Computed values

Calculations on Zn2TiO4 [Imma] with r²SCAN yield a hull distance of 31 meV per atom, a cohesive energy (E_coh) of 5.05 eV per atom and a calculated density of 5.34 g/cm3. Experiment gives Zn2TiO4 (spinel, Fd-3m) a density of 5.12 g/cm³.
Calculations on C₁₂H₁₂N₂OS [No. 4] with r2SCAN+rVV10 yield a hull distance of 183 meV per atom, a cohesive energy (E_coh) of 4.96 eV per atom and a calculated density of 1.45 g/cm3.